HSE06 gives an interstitial hydrogen atom in Ga2Al2As2O9 (space group Pbam, no. 55) a (−/+) defect level above the top of the valence band of 3.70 eV and a (−/+) defect level below the bottom of the conduction band of 1.29 eV. HSE06 predicts that a silicon-on-sulfur antisite defect in SiS2 (space group P21/c, no. 14) (on the 4e position, fractional coordinates 0.23, 0.61, 0.51) (remark: further charges may be stable) has a (0/+) defect level above the top of the valence band of 1.41 eV, a (0/+) defect level below the bottom of the conduction band of 2.67 eV, a (−/0) defect level above the top of the valence band of 2.84 eV and a (−/0) defect level below the bottom of the conduction band of 1.24 eV.